DFT results

formula; symmetry; theory; elastic constant (C11) [GPa]; elastic constant (C12) [GPa]; elastic constant (C13) [GPa]; elastic constant (C22) [GPa]; elastic constant (C23) [GPa]; elastic constant (C33) [GPa]
W2CrAl; Immm, No. 71; DFT-r2SCAN; 341; 158; 143; 428; 89.5; 403